Compound, Space group, Functional, Result
SrPtZn2Ge, "Imm2, #44", r²SCAN, imaginary dielectric function ε2 (interband only) at 0.5 eV 47; imaginary dielectric function ε2 (interband only) at 0.75 eV 27; imaginary dielectric function ε2 (interband only) at 1 eV 20; imaginary dielectric function ε2 (interband only) at 1.25 eV 20; imaginary dielectric function ε2 (interband only) at 1.5 eV 18; imaginary dielectric function ε2 (interband only) at 2 eV 10
Mg2ZnP2, "P3m1, #156", r²SCAN, cv at 298 K 0.639 J/g·K